Calculated properties

formula & symmetry & theory & result \\
\hline
ClI$_2$Ru & Amm2, No. 38 & r2SCAN+rVV10 & energy above hull (E$_{hull}$) 17 meV/atom; crystal binding energy relative to isolated atoms 3.08 eV atom⁻¹; Fermi-level density of states 0.11 per eV per atom; unrenormalised electronic heat capacity coefficient 1.08 mJ/(mol K²); ρ 5.40 g/cm^3; formation energy with SOC -0.349 eV atom⁻¹ \\
NaO$_6$PdTe & P$\bar{3}$1c, No. 163 & DFT-r2SCAN & energy above hull (E$_{hull}$) 88 meV/atom; crystal binding energy relative to isolated atoms 3.63 eV atom⁻¹; Fermi-level density of states 0.50 per eV per atom; unrenormalised electronic heat capacity coefficient 10.71 mJ/(mol K²); ρ 5.03 g/cm^3; formation energy with SOC -0.906 eV atom⁻¹ \\
S$_2$Sc$_6$Se$_3$Zn & C2/m, No. 12 & DFT-r2SCAN & energy above hull (E$_{hull}$) 45 meV/atom; crystal binding energy relative to isolated atoms 4.93 eV atom⁻¹; Fermi-level density of states 0.37 per eV per atom; unrenormalised electronic heat capacity coefficient 10.4 mJ/(mol K²); ρ 4.52 g/cm^3 \\
IrSr$_4$ & Cmce, No. 64 & r2SCAN+rVV10 & energy above hull (E$_{hull}$) 32 meV/atom; crystal binding energy relative to isolated atoms 3.20 eV atom⁻¹; Fermi-level density of states 0.56 per eV per atom; unrenormalised electronic heat capacity coefficient 6.55 mJ/(mol K²); ρ 4.09 g/cm^3; formation energy with SOC -0.095 eV atom⁻¹ \\
Y2Sc3Sb2 & C2/m & r2SCAN+rVV10 & energy above hull (E$_{hull}$) 102 meV/atom; crystal binding energy relative to isolated atoms 4.63 eV atom⁻¹; Fermi-level density of states 0.58 per eV per atom; unrenormalised electronic heat capacity coefficient 9.52 mJ/(mol K²); ρ 5.07 g/cm^3; formation energy with SOC -0.780 eV atom⁻¹ \\
BiLa$_6$Se$_4$ & Cmcm, No. 63 & r2SCAN+rVV10 & energy above hull (E$_{hull}$) 48 meV/atom; crystal binding energy relative to isolated atoms 5.38 eV atom⁻¹; Fermi-level density of states 0.69 per eV per atom; unrenormalised electronic heat capacity coefficient 17.9 mJ/(mol K²); ρ 6.72 g/cm^3; formation energy with SOC -1.856 eV atom⁻¹ \\
Ba$_3$O$_9$Sc$_2$Zr & P$\bar{3}$m1, No. 164 & DFT-r2SCAN & energy above hull (E$_{hull}$) 67 meV/atom; crystal binding energy relative to isolated atoms 6.26 eV atom⁻¹; Fermi-level density of states 0.48 per eV per atom; unrenormalised electronic heat capacity coefficient 16.8 mJ/(mol K²); ρ 5.54 g/cm^3 \\
EuIn$_7$Pd$_2$ & I4/mmm, No. 139 & DFT-r2SCAN & energy above hull (E$_{hull}$) 7 meV/atom; crystal binding energy relative to isolated atoms 3.22 eV atom⁻¹; Fermi-level density of states 0.35 per eV per atom; unrenormalised electronic heat capacity coefficient 8.3 mJ/(mol K²); ρ 8.30 g/cm^3 \\